Calculated properties

## FePt(100)/DyCl3(010) junction
r²SCAN+rVV10 results
remark: this method failed a lab check: work of separation
work of separation: 0.317 J/m²

## Bi2Se3O10(11-1)/InAs(110) junction
r²SCAN+rVV10 results
work of separation: 0.44 J/m²
shortest distance across: 1.77 Å
interface dipole: 0.62 eV

## TiSi2(001) [Fddd]/BaSiF6(11-20) junction
r²SCAN+rVV10 results
remark: this method failed a lab check: work of separation
work of separation: 0.52 J/m²

## BaTiSi3O9(0001)/BaMg2Sb2(0001) junction
r²SCAN+rVV10 results
work of separation: 0.969 J/m²
shortest distance across: 1.92 Å
interface dipole: -0.497 eV

## LuRh2(110)/In2O3(110) junction
r²SCAN+rVV10 results
remark: this method failed a lab check: work of separation
work of separation: 3.72 J/m²

## Nb3Au(110)/Cu(100) junction, coincidence cell 3
r²SCAN+rVV10 results
work of separation: 3.93 J/m²
shortest distance across: 2.63 Å
contact potential: -0.351 eV

## Fm-3m ScAs(100) on P63/mmc K3P(10-11)
r²SCAN+rVV10 results
remark: this method failed a lab check: work of separation
work of separation: 0.46 J/m²

## P42/mnm CrO2(100) on Ia-3 Dy2O3(110)
r²SCAN+rVV10 results
remark: this method failed a lab check: work of separation
work of separation: 1.32 J/m²

## F-43m YNiSb(110) on Fm-3m PbSe(110)
r²SCAN+rVV10 results
work of separation: 2.00 J/m²
shortest distance across: 2.50 Å

## Tc(10-10)/Ag2BaS2(10-11) junction
r²SCAN+rVV10 results
remark: this method failed a lab check: work of separation
work of separation: 1.79 J/m²

## P63/mmc AuSn(0001) on Fm-3m Pt(111)
r²SCAN+rVV10 results
work of separation: 2.85 J/m²
shortest distance across: 2.68 Å
contact potential: -1.45 eV

## Fm-3m YP(100) on Fm-3m MnSe(100)
r²SCAN+rVV10 results
remark: this method failed a lab check: work of separation
work of separation: 1.42 J/m²

## C2/c SrGa4O7(100) on P42/mnm SnO2(101)
r²SCAN+rVV10 results
work of separation: 2.33 J/m²
shortest distance across: 1.85 Å
interface dipole: 0.442 eV

## ZrSiO4(100)/CuInO2(01-12) junction
r²SCAN+rVV10 results
work of separation: 1.39 J/m²
shortest distance across: 2.16 Å
interface dipole: 0.97 eV

## Re(0001)/β-W(111) junction
r²SCAN+rVV10 results
work of separation: 6.24 J/m²
shortest distance across: 2.57 Å
contact potential: 0.860 eV

## ZnF2(100)/Ag2SiO3(011) junction
r²SCAN+rVV10 results
work of separation: 0.839 J/m²
shortest distance across: 2.00 Å
interface dipole: 1.41 eV

## WN(10-10)/Ba3TiS5(001) junction
r²SCAN+rVV10 results
remark: this method failed a lab check: work of separation
work of separation: 1.07 J/m²

## PtF4(100)/ε-GaSe(0001) junction, coincidence cell 2
r²SCAN+rVV10 results
work of separation: 0.435 J/m²
shortest distance across: 2.78 Å

## In(101)/Hf3Al3C5(0001) junction
r²SCAN+rVV10 results
work of separation: 2.02 J/m²
shortest distance across: 2.75 Å
contact potential: 0.753 eV

## F-43m ScNiBi(110) on P-4m2 InGaSb2(100) [zincblende (110)]
r²SCAN+rVV10 results
work of separation: 1.84 J/m²
shortest distance across: 2.53 Å
interface dipole: -0.23 eV

## BaMg2Bi2(0001)/ilmenite-type CaSnO3(0001) junction
r²SCAN+rVV10 results
work of separation: 1.08 J/m²
shortest distance across: 2.02 Å

## cubic SrZrO3(100)/monoclinic Ga2O3(100) junction
r²SCAN+rVV10 results
work of separation: 1.95 J/m²
shortest distance across: 1.99 Å
interface dipole: -1.65 eV

## NaCl(100)/RbYS2(10-11) junction
r²SCAN+rVV10 results
work of separation: 0.235 J/m²
shortest distance across: 2.74 Å
interface dipole: 0.512 eV

## Pm-3m BaSnO3(110) on F-43m CdS(110)
r²SCAN+rVV10 results
work of separation: 1.32 J/m²
shortest distance across: 2.45 Å
interface dipole: -0.577 eV